When amorphous Zr95La5 oxynitride with 20% N is calculated with r2SCAN+rVV10 (remark: a learned potential made the glass; this method failed its lab check; its conductivities tend to be low), the Allen-Feldman thermal conductivity at 300 K is 0.993 W/(m K) and the thermal diffusivity at 300 K is 0.409 mm²/s. When melt-quenched amorphous (Hf0.59Si0.3Zr0.11)O2 is calculated with r2SCAN+rVV10 (remark: a learned potential made the glass; this method failed its lab check; its conductivities tend to be low), the Allen-Feldman thermal conductivity at 300 K is 0.704 W/(m K) and the thermal diffusivity at 300 K is 0.306 mm²/s. When melt-quenched amorphous S-Se-Ge (37 at.% Se and 6 at.% Ge, balance S) is calculated with r2SCAN+rVV10 (remark: a learned potential made the glass; this method failed its lab check; its conductivities tend to be low), the Allen-Feldman thermal conductivity at 300 K is 0.128 W/(m K) and the thermal diffusivity at 300 K is 0.0989 mm²/s. When melt-quenched amorphous B0.44C0.56:H (25 at.% H, ρ = 2.004 g/cm³) is calculated with r2SCAN+rVV10 (remark: a learned potential made the glass; this method failed its lab check; its conductivities tend to be low), the Allen-Feldman thermal conductivity at 300 K is 1.28 W/(m K) and the thermal diffusivity at 300 K is 0.603 mm²/s. When amorphous Si56Ca44 oxynitride with 31% N is calculated with r2SCAN+rVV10 (remark: a learned potential made the glass; this method failed its lab check; its conductivities tend to be low), the Allen-Feldman thermal conductivity at 300 K is 0.909 W/(m K) and the thermal diffusivity at 300 K is 0.433 mm²/s.